MgCdZnO3 (#156) was studied in DFT-PBEsol, where its cell volume equals 78.77 Å³, its number of formula units Z equals 1 and its volume per atom equals 13.13 Å³.
Sc2GaC MAX phase was studied in DFT-r2SCAN, where its volume of the unit cell (8 atoms) equals 138.2 Å³.